First-principles data

formula, space group, method, remark, result
BGeO3, C2, r2SCAN, -, ρ_calc 2.80 g/cc; atomization energy per atom 5.70 eV atom⁻¹
amorphous Ta2O5-HfO2-ZrO2-Nb2O5 (molar ratio 40.1:39.4:14.6:5.8), -, r2SCAN+rVV10, a learned potential made the glass, volumetric mass density 7.447 g/cc; Young's modulus E 100.421 GPa; average coordination number of the cations 5.916; average nearest-neighbor bond length 2.021 Å; energy of formation ΔEf -3.237 eV atom⁻¹
Au8Hg3O16Pb, P-4, r2SCAN+rVV10, -, ρ_calc 11.82 g/cc; atomization energy per atom 3.32 eV atom⁻¹
Cr3NiO24P6, P1, r2SCAN+U, -, ρ_calc 3.17 g/cc